Computed values

## CaLaMgAg [P4mm]
r2SCAN results
bare conduction-electron plasma energy E$_p$: 3.45 eV
unscreened plasma energy (minimum over polarisation directions): 2.53 eV
lowest plasmon frequency: 10.25 eV
plasmonic quality factor −ε$_1$/ε$_2$ at 633 nm: 0.56
solar absorptivity of the opaque material: 37 %
T$_{lum}$ (film thickness 10 nm): 37 %

## CrCoAl5 [P4/mmm]
r2SCAN results
bare conduction-electron plasma energy E$_p$: 4.70 eV
unscreened plasma energy (minimum over polarisation directions): 3.99 eV
lowest plasmon frequency: 17.12 eV
solar absorptivity of the opaque material: 46 %
T$_{lum}$ (film thickness 10 nm): 26 %
width of the hyperbolic region: 0.00 eV

## CaRuPtGe2 [I-4m2]
r2SCAN results
bare conduction-electron plasma energy E$_p$: 4.11 eV
unscreened plasma energy (minimum over polarisation directions): 3.76 eV
lowest plasmon frequency: 14.83 eV
solar absorptivity of the opaque material: 50 %
T$_{lum}$ (film thickness 10 nm): 32 %
width of the hyperbolic region: 0.00 eV

## rhombohedral Ca$_2$Pd$_3$Al [R-3m]
r2SCAN results
bare conduction-electron plasma energy E$_p$: 4.45 eV
unscreened plasma energy (minimum over polarisation directions): 3.83 eV
lowest plasmon frequency: 9.07 eV
plasmonic quality factor −ε$_1$/ε$_2$ at 633 nm: 0.85
solar absorptivity of the opaque material: 35 %
T$_{lum}$ (film thickness 10 nm): 38 %

## tetragonal Sc$_2$Pt$_4$GaSi$_3$ [P-4m2]
r2SCAN results
bare conduction-electron plasma energy E$_p$: 4.13 eV
lowest plasmon frequency: 18.73 eV
solar absorptivity of the opaque material: 46 %
T$_{lum}$ (film thickness 10 nm): 33 %
width of the hyperbolic region: 0.00 eV
mean interband ε″ (800–2500 nm): 24

## orthorhombic Ta$_2$FeCo [Amm2]
r2SCAN results
bare conduction-electron plasma energy E$_p$: 4.07 eV
unscreened plasma energy (minimum over polarisation directions): 2.87 eV
lowest plasmon frequency: 18.99 eV
solar absorptivity of the opaque material: 41 %
T$_{lum}$ (film thickness 10 nm): 15 %
width of the hyperbolic region: 0.00 eV

## hexagonal ZrSb [P6$_3$/mmc]
r2SCAN+rVV10 results
bare conduction-electron plasma energy E$_p$: 2.54 eV
unscreened plasma energy (minimum over polarisation directions): 2.09 eV
lowest plasmon frequency: 16.66 eV
solar absorptivity of the opaque material: 48 %
T$_{lum}$ (film thickness 10 nm): 33 %
width of the hyperbolic region: 0.00 eV

## hexagonal SrZn$_2$Al$_3$ [P6/mmm]
r2SCAN results
bare conduction-electron plasma energy E$_p$: 6.36 eV
lowest plasmon frequency: 12.68 eV
plasmonic quality factor −ε$_1$/ε$_2$ at 633 nm: 0.34
solar absorptivity of the opaque material: 30 %
T$_{lum}$ (film thickness 10 nm): 15 %
width of the hyperbolic region: 0.00 eV

## tetragonal Mg$_2$Pt$_9$Ga [P4/mmm]
r2SCAN results
bare conduction-electron plasma energy E$_p$: 5.19 eV
unscreened plasma energy (minimum over polarisation directions): 4.50 eV
lowest plasmon frequency: 20.49 eV
solar absorptivity of the opaque material: 35 %
T$_{lum}$ (film thickness 10 nm): 13 %
width of the hyperbolic region: 0.00 eV

## orthorhombic Na$_2$HgIn$_3$ [Pmm2]
r2SCAN results
bare conduction-electron plasma energy E$_p$: 5.46 eV
unscreened plasma energy (minimum over polarisation directions): 3.61 eV
lowest plasmon frequency: 4.22 eV
width of the transparency window above the plasmon: 0.00 eV
plasmonic quality factor −ε$_1$/ε$_2$ at 633 nm: 0.66
solar absorptivity of the opaque material: 27 %

## orthorhombic Ba$_4$BiBr$_3$ [Cmmm]
r2SCAN+rVV10 results
bare conduction-electron plasma energy E$_p$: 3.10 eV
unscreened plasma energy (minimum over polarisation directions): 2.79 eV
lowest plasmon frequency: 1.53 eV
width of the transparency window above the plasmon: 0.15 eV
solar absorptivity of the opaque material: 64 %
T$_{lum}$ (film thickness 10 nm): 73 %

## orthorhombic NdGa [Cmcm]
r2SCAN results
bare conduction-electron plasma energy E$_p$: 2.97 eV
unscreened plasma energy (minimum over polarisation directions): 2.63 eV
lowest plasmon frequency: 12.86 eV
solar absorptivity of the opaque material: 52 %
T$_{lum}$ (film thickness 10 nm): 34 %
width of the hyperbolic region: 0.00 eV

## orthorhombic LaAg$_2$Zn [Cmcm]
r2SCAN results
bare conduction-electron plasma energy E$_p$: 4.41 eV
unscreened plasma energy (minimum over polarisation directions): 4.35 eV
lowest plasmon frequency: 10.17 eV
plasmonic quality factor −ε$_1$/ε$_2$ at 633 nm: 0.93
solar absorptivity of the opaque material: 31 %
T$_{lum}$ (film thickness 10 nm): 37 %

## orthorhombic HfRuPtCu [Pmmm]
r2SCAN results
bare conduction-electron plasma energy E$_p$: 4.26 eV
unscreened plasma energy (minimum over polarisation directions): 3.58 eV
lowest plasmon frequency: 14.03 eV
solar absorptivity of the opaque material: 44 %
T$_{lum}$ (film thickness 10 nm): 14 %
width of the hyperbolic region: 0.00 eV

## orthorhombic Mg$_6$Au$_5$ [Immm]
r2SCAN results
bare conduction-electron plasma energy E$_p$: 6.33 eV
unscreened plasma energy (minimum over polarisation directions): 5.90 eV
lowest plasmon frequency: 8.21 eV
plasmonic quality factor −ε$_1$/ε$_2$ at 633 nm: 1.5
solar absorptivity of the opaque material: 18 %
T$_{lum}$ (film thickness 10 nm): 25 %

## tetragonal Y$_2$Pd$_3$AgSi$_4$ [P-4m2]
r2SCAN results
bare conduction-electron plasma energy E$_p$: 5.26 eV
unscreened plasma energy (minimum over polarisation directions): 4.28 eV
lowest plasmon frequency: 16.43 eV
plasmonic quality factor −ε$_1$/ε$_2$ at 633 nm: 0.09
solar absorptivity of the opaque material: 42 %
T$_{lum}$ (film thickness 10 nm): 34 %

## tetragonal CoIr [P4/mmm]
r2SCAN results
bare conduction-electron plasma energy E$_p$: 6.19 eV
unscreened plasma energy (minimum over polarisation directions): 4.84 eV
plasmonic quality factor −ε$_1$/ε$_2$ at 633 nm: 0.66
solar absorptivity of the opaque material: 23 %
T$_{lum}$ (film thickness 10 nm): 10 %
width of the hyperbolic region: 0.00 eV

## cubic BaCa$_3$Pt [Pm-3m]
r2SCAN results
bare conduction-electron plasma energy E$_p$: 2.67 eV
lowest plasmon frequency: 7.12 eV
plasmonic quality factor −ε$_1$/ε$_2$ at 633 nm: 0.41
solar absorptivity of the opaque material: 49 %
T$_{lum}$ (film thickness 10 nm): 48 %
mean interband ε″ (800–2500 nm): 21

## SrY3Pt8 [P3m1]
r2SCAN results
bare conduction-electron plasma energy E$_p$: 2.88 eV
unscreened plasma energy (minimum over polarisation directions): 2.75 eV
plasmonic quality factor −ε$_1$/ε$_2$ at 633 nm: 0.01
solar absorptivity of the opaque material: 42 %
T$_{lum}$ (film thickness 10 nm): 23 %
width of the hyperbolic region: 0.00 eV

## orthorhombic Ag$_5$AuZn$_2$ [Pbam]
r2SCAN results
bare conduction-electron plasma energy E$_p$: 7.15 eV
unscreened plasma energy (minimum over polarisation directions): 6.97 eV
plasmonic quality factor −ε$_1$/ε$_2$ at 633 nm: 3.9
solar absorptivity of the opaque material: 15 %
T$_{lum}$ (film thickness 10 nm): 44 %
width of the hyperbolic region: 0.00 eV

## cubic ScPdAuSn [F-43m]
r2SCAN results
bare conduction-electron plasma energy E$_p$: 5.07 eV
lowest plasmon frequency: 12.60 eV
plasmonic quality factor −ε$_1$/ε$_2$ at 633 nm: 0.65
solar absorptivity of the opaque material: 40 %
T$_{lum}$ (film thickness 10 nm): 38 %
mean interband ε″ (800–2500 nm): 31

## orthorhombic Sc$_4$AuGeC [Cmcm]
r2SCAN results
bare conduction-electron plasma energy E$_p$: 2.21 eV
unscreened plasma energy (minimum over polarisation directions): 1.42 eV
lowest plasmon frequency: 13.96 eV
solar absorptivity of the opaque material: 53 %
T$_{lum}$ (film thickness 10 nm): 24 %
width of the hyperbolic region: 0.00 eV

## monoclinic Ti$_2$W$_3$As$_4$ [Cm]
r2SCAN results
bare conduction-electron plasma energy E$_p$: 1.88 eV
unscreened plasma energy (minimum over polarisation directions): 1.74 eV
lowest plasmon frequency: 21.72 eV
solar absorptivity of the opaque material: 47 %
T$_{lum}$ (film thickness 10 nm): 25 %
width of the hyperbolic region: 0.00 eV

## Zn3In4 [P6/mmm]
r2SCAN results
bare conduction-electron plasma energy E$_p$: 8.40 eV
lowest plasmon frequency: 11.17 eV
plasmonic quality factor −ε$_1$/ε$_2$ at 633 nm: 1.8
solar absorptivity of the opaque material: 13 %
T$_{lum}$ (film thickness 10 nm): 12 %
width of the hyperbolic region: 0.00 eV

## orthorhombic Mg$_2$Pd$_7$Sb$_2$ [Imm2]
r2SCAN results
bare conduction-electron plasma energy E$_p$: 4.47 eV
unscreened plasma energy (minimum over polarisation directions): 3.90 eV
plasmonic quality factor −ε$_1$/ε$_2$ at 633 nm: 0.41
solar absorptivity of the opaque material: 38 %
T$_{lum}$ (film thickness 10 nm): 31 %
width of the hyperbolic region: 0.00 eV

## TlAg2TeBr8 [P2/m]
r2SCAN+rVV10 results
bare conduction-electron plasma energy E$_p$: 1.81 eV
unscreened plasma energy (minimum over polarisation directions): 0.16 eV
lowest plasmon frequency: 14.76 eV
interband absorption edge: 0.58 eV
solar absorptivity of the opaque material: 71 %
T$_{lum}$ (film thickness 10 nm): 54 %

## tetragonal Pd$_2$Te [I4/mmm]
r2SCAN results
bare conduction-electron plasma energy E$_p$: 6.73 eV
unscreened plasma energy (minimum over polarisation directions): 6.55 eV
lowest plasmon frequency: 15.59 eV
plasmonic quality factor −ε$_1$/ε$_2$ at 633 nm: 0.10
solar absorptivity of the opaque material: 37 %
T$_{lum}$ (film thickness 10 nm): 24 %

## tetragonal ordered SrZn$_2$In$_{1.5}$Ga$_{0.5}$ [P-4m2]
r2SCAN results
bare conduction-electron plasma energy E$_p$: 5.83 eV
unscreened plasma energy (minimum over polarisation directions): 5.52 eV
lowest plasmon frequency: 11.30 eV
plasmonic quality factor −ε$_1$/ε$_2$ at 633 nm: 0.40
solar absorptivity of the opaque material: 35 %
T$_{lum}$ (film thickness 10 nm): 29 %

## monoclinic La$_4$SiTe$_2$Se [P2/m]
r2SCAN+rVV10 results
bare conduction-electron plasma energy E$_p$: 3.21 eV
unscreened plasma energy (minimum over polarisation directions): 2.82 eV
lowest plasmon frequency: 1.22 eV
width of the transparency window above the plasmon: 0.00 eV
solar absorptivity of the opaque material: 64 %
T$_{lum}$ (film thickness 10 nm): 56 %

## rhombohedral Zn$_6$InGa$_8$ [R-3]
r2SCAN results
bare conduction-electron plasma energy E$_p$: 6.68 eV
unscreened plasma energy (minimum over polarisation directions): 5.24 eV
lowest plasmon frequency: 13.09 eV
plasmonic quality factor −ε$_1$/ε$_2$ at 633 nm: 1.2
solar absorptivity of the opaque material: 15 %
T$_{lum}$ (film thickness 10 nm): 9 %

## monoclinic Li$_4$RhIn [P2$_1$/m]
r2SCAN results
bare conduction-electron plasma energy E$_p$: 4.22 eV
unscreened plasma energy (minimum over polarisation directions): 2.89 eV
lowest plasmon frequency: 10.91 eV
plasmonic quality factor −ε$_1$/ε$_2$ at 633 nm: 0.66
solar absorptivity of the opaque material: 36 %
T$_{lum}$ (film thickness 10 nm): 34 %

## orthorhombic TiTaN [Pnma]
r2SCAN results
bare conduction-electron plasma energy E$_p$: 3.29 eV
unscreened plasma energy (minimum over polarisation directions): 2.57 eV
lowest plasmon frequency: 19.63 eV
solar absorptivity of the opaque material: 43 %
T$_{lum}$ (film thickness 10 nm): 23 %
width of the hyperbolic region: 0.00 eV